{"compound": "(0001)-oriented hexagonal CaGaGe surface", "space_group": "P6_3/mmc, #194", "system": "top layer a half layer of Ca, then Ge", "method": "r2SCAN", "change in distance of the outermost Ca atoms from the slab midplane on relaxation [angstrom]": -0.38}
{"compound": "orthorhombic MgGaO(BO3)", "space_group": "Pnma, #62", "system": "(102) surface plane, top layer MgGa, then MgGaO8", "method": "r2SCAN", "change in distance of the outermost Mg atoms from the slab midplane on relaxation [angstrom]": -0.86, "change in distance of the outermost Ga atoms from the slab midplane on relaxation [angstrom]": 0.17}
{"compound": "(101)-oriented scheelite-type LiBiF4 surface", "system": "top layer F, then Li", "method": "r2SCAN", "change in distance of the outermost F atoms from the slab midplane on relaxation [angstrom]": -0.02}
{"compound": "Ru2HfSi", "space_group": "Fm-3m", "system": "(110) surface, ending in Ru2HfSi over Ru2HfSi", "method": "r2SCAN", "change in distance of the outermost Ru atoms from the slab midplane on relaxation [angstrom]": -0.10, "change in distance of the outermost Hf atoms from the slab midplane on relaxation [angstrom]": 0.13, "change in distance of the outermost Si atoms from the slab midplane on relaxation [angstrom]": -0.07}
{"compound": "(100)-oriented tetragonal CuPS3 surface", "space_group": "P4_2/mnm, #136", "system": "top layer 2 S, then S", "method": "r2SCAN", "change in distance of the outermost S atoms from the slab midplane on relaxation [angstrom]": -0.02}
{"compound": "Ba3Bi2O6", "space_group": "I4/mmm", "system": "(100) surface, ending in Ba3Bi2O6 over Ba3Bi2O6", "method": "r2SCAN", "change in distance of the outermost Bi atoms from the slab midplane on relaxation [angstrom]": -0.16}
{"compound": "(10-11)-oriented rhombohedral In6WO12 surface", "space_group": "R-3, #148", "system": "top layer InO2, then In", "method": "r2SCAN", "change in distance of the outermost In atoms from the slab midplane on relaxation [angstrom]": -0.22}
{"compound": "fenaksite (KNaFeSi4O10)", "system": "(01-1) surface plane, top layer O, then Fe", "method": "r²SCAN+U", "change in distance of the outermost O atoms from the slab midplane on relaxation [angstrom]": -0.03}
{"compound": "(010)-oriented orthorhombic SrMg2Pd surface", "space_group": "Cmcm, #63", "system": "top layer Sr, then 2 Mg", "method": "r2SCAN", "change in distance of the outermost Sr atoms from the slab midplane on relaxation [angstrom]": -0.08}
{"compound": "(001)-oriented orthorhombic RbBaTaS4 surface", "space_group": "Pnma, #62", "system": "top layer Ba, then 2 S", "method": "r²SCAN+rVV10", "change in distance of the outermost Ba atoms from the slab midplane on relaxation [angstrom]": -0.28}
{"compound": "(001)-oriented orthorhombic CuSiO3 surface", "space_group": "Pmma, #51", "system": "top layer O (out of SiO), then Si (out of SiO) and 2 O", "method": "r²SCAN+rVV10", "change in distance of the outermost O atoms from the slab midplane on relaxation [angstrom]": -0.01}
{"compound": "(100)-oriented tetragonal Fe3S surface", "space_group": "I-4, #82", "system": "top layer Fe, then S and Fe", "method": "r2SCAN", "change in distance of the outermost Fe atoms from the slab midplane on relaxation [angstrom]": -0.47}